First-principles data

## Ni₃Zn₄ [P6₃/m]
r²SCAN results
volume: 12 Å³/atom

## SrZn3 [Cmcm]
r²SCAN results
permittivity at 633 nm (ε1): -5.4
permittivity at 633 nm (ε2): 14

## La2MgAl7 [P-4m2], (111) surface
r²SCAN results
surface energy: 0.9 J/m2

## CaLaMnCrO₆ [Pc]
r2SCAN+U results
mean Bader charge (Ca): 1.61 e
mean Bader charge (La): 2.16 e
mean Bader charge (Mn): 2.01 e
mean Bader charge (Cr): 1.87 e
mean Bader charge (O): -1.27 e

## RhPd₃ZnIn₃(201) surface [P4/nmm]
r²SCAN results
work function: 4.5 eV

## Ba₃V₂O₈ [R-3m], O interstitial
r2SCAN with HSE06 band edges results
transition level above valence band (-1/-2): 3.30 eV
transition level below conduction band (-1/-2): 2.08 eV

## LiHgBiF₆ [P3]
r²SCAN results
hole mass (harmonic mean over directions): 1.848 m_e
shear modulus (Hill average): 29.05 GPa
Young's modulus (Hill average): 77.10 GPa
elastic constant C11: 97.97 GPa
elastic constant C12: 52.02 GPa

## AcScIrO₆ [P312]
r²SCAN results
electron density of states mass: 17 m_e
effective density of conduction states at 300 K: 1.7e+21 per cm³
distance to the next conduction band of its spin: 0.03 eV
hole mass: 4.5 m_e
hole density of states mass: 4.1 m_e
effective density of valence states at 300 K: 2.1e+20 per cm³

## Sc11Ag4Al9 [Cmmm]
r²SCAN results
states at the Fermi level: 0.55 per eV per atom

## NbWRu₆Si₄ [I4/mmm], +1% [001] uniaxial strain, lateral dimensions fixed
HISS results
theoretical band gap: 0.0 eV

## TlMnBr₃ [Pnma]
HSEsol results
volume: 28 Å³/atom

## Sr₂MgSb₂ [Cmc2₁]
r²SCAN results
remark: without LO-TO splitting
top optical phonon: 253 cm-1